At the DFT (r2SCAN) level, Cs2AlU3O12 [R-3m] shows an energy above the ground-state hull of 55 meV/atom, an E_coh per atom of 6.07 eV/atom, a total density of states (TDOS) at EF of 0.43 per eV per atom, a bare Sommerfeld coefficient of 18.2 mJ/(mol K²), a density of 6.38 g/cm^3 and a DFT+SOC formation energy of -3.050 eV/atom. At the DFT (r2SCAN) level, Y2PtAl3 [P63/mmc] shows an energy above the ground-state hull of 47 meV/atom, an E_coh per atom of 4.98 eV/atom, a total density of states (TDOS) at EF of 0.75 per eV per atom, a bare Sommerfeld coefficient of 10.56 mJ/(mol K²), a density of 6.51 g/cm^3 and a DFT+SOC formation energy of -0.862 eV/atom.